Simulation summary

With MACE-MPA-0 (machine-learned potential), we obtain for orthorhombic Mg2Cd3Se4Te in Imm2, No. 44 a volume of the unit cell of 605.9 Å³, a number of formula units Z of 2 and a volume per atom of 30.30 Å³. With PBEsol, we obtain for tetragonal HfCrN in P4/nmm, No. 129 a cell volume V (Z = 2) of 69.69 Å³ and a volume per atom of 11.62 Å³. With HSE06, we obtain for cubic Cs2AcIO6 in Fm-3m, No. 225 a unit cell volume of 684.4 Å³, a number of formula units Z of 4 and a volume per atom of 17.11 Å³. With LDA, we obtain for monoclinic BiHgS2Cl in P21/m, No. 11 a unit-cell volume (10 atoms) of 248.7 Å³. With GFN1-xTB (tight binding), we obtain for FeSi-type cobalt monosilicide a unit-cell volume of 91.93 Å³, a number of atoms in the cell of 8 and a volume per atom of 11.49 Å³. With LDA, we obtain for Sn2SeS3 in Pmc21 a unit cell volume (12 atoms) of 263.0 Å³. Calculations on monoclinic Sr2SiH8 in C2/m, No. 12 with PBEsol yield a conventional cell volume (Z = 2) of 279.3 Å³. Calculations on monoclinic AgMgInTe3 in Cm, No. 8 with MACE-MPA-0 (machine-learned potential) yield a volume of the unit cell of 419.4 Å³, a number of formula units Z of 2 and a volume per atom of 34.95 Å³. Calculations on tetragonal NaLiCl2 in P4/mmm, No. 123 with PBEsol yield a unit cell volume of 77.60 Å³ and a number of atoms in the cell of 4. Calculations on trigonal ScGaN2 in P-3m1, No. 164 with MACE-MPA-0 (machine-learned potential) yield a unit cell volume (12 atoms) of 126.8 Å³. With PBE, we obtain for monoclinic SnSiO4 in P21, No. 4 a volume of the conventional unit cell of 201.0 Å³, a number of formula units Z of 2 and a volume per atom of 16.75 Å³. With r2SCAN, we obtain for Ba2ZnS3 in Pnma a unit cell volume of 645.6 Å³, a number of formula units Z of 4 and a volume per atom of 26.90 Å³. With LDA, we obtain for tetragonal Mg2YNi2 in I4/mmm, No. 139 a unit cell volume (Z = 2) of 171.5 Å³ and a volume per atom of 17.15 Å³. Calculations on tetragonal InAl4PSb4 in I-4, No. 82 with r2SCAN yield a unit cell volume of 566.6 Å³ and a number of atoms in the cell of 20. Calculations on trigonal In3Ga2BP6 in P3m1, No. 156 with GFN1-xTB (tight binding) yield a volume of the unit cell of 271.3 Å³ and a number of atoms in the cell of 12. With rMS-RPBEl, we obtain for fcc yttrium dihydride a unit cell volume of 142.6 Å³ and a number of atoms in the cell of 12. Calculations on orthorhombic bismuth oxyfluoride in Pbcm, No. 57 with r2SCAN+D4 yield a unit-cell volume of 174.2 Å³, a number of atoms in the cell of 12 and a volume per atom of 14.52 Å³. Calculations on orthorhombic BaSr3Au3 in Cmcm, No. 63 with r2SCAN yield a conventional cell volume (28 atoms) of 1048 Å³. With PBE, we obtain for cubic AgCd3Te4 in P-43m, No. 215 a volume of the conventional unit cell of 280.6 Å³, a number of atoms in the cell of 8 and a volume per atom of 35.08 Å³. With r2SCAN, we obtain for cubic Cu3In in Fm-3m, No. 225 a volume of the unit cell (Z = 4) of 221.2 Å³ and a volume per atom of 13.83 Å³. With vdW-DF2, we obtain for monoclinic Mo2S3Se in Pm, No. 6 a conventional cell volume of 125.1 Å³, a number of formula units Z of 1 and a volume per atom of 20.85 Å³. With r2SCAN, we obtain for rhombohedral nickel trifluoride in R-3, No. 148 a unit cell volume (hexagonal axes, Z = 6) of 255.1 Å³ and a volume per atom of 10.63 Å³. Calculations on triclinic In2Ga4O9 in P-1, No. 2 with r2SCAN yield a cell volume of 351.3 Å³ and a number of formula units Z of 2. With HSE06, we obtain for monoclinic Sn4Ge2Si3C3 in Cm, No. 8 a cell volume V of 467.1 Å³ and a number of atoms in the cell of 24. With PET-OMAD-S (machine-learned potential), we obtain for Ga2Al3As5 in Cm a cell volume (20 atoms) of 456.9 Å³. Calculations on BaMgAu2V2O8 in P-3 with HSE06 yield a volume of the unit cell (14 atoms) of 194.6 Å³. Calculations on triclinic CrVF7 in P-1, No. 2 with r2SCAN+U+rVV10 yield a conventional cell volume of 635.0 Å³ and a number of formula units Z of 6. Calculations on Ga2Al3As4Sb in Imm2 with PBEsol yield a unit cell volume (20 atoms) of 480.2 Å³ and a volume per atom of 24.01 Å³. Calculations on TiOF2 in P4/mmm with r2SCAN yield a unit cell volume (Z = 1) of 55.84 Å³. With PBE, we obtain for NaCl-type tin antimonide a unit cell volume (Z = 4) of 235.7 Å³. With SevenNet-0 (machine-learned potential), we obtain for monoclinic TiTa2NbO8 in C2/m, No. 12 a conventional cell volume of 284.4 Å³ and a number of formula units Z of 2. With PBEsol, we obtain for Ga3Al5Sb8 in R3m a unit cell volume (hexagonal axes) of 1389 Å³ and a number of formula units Z of 3.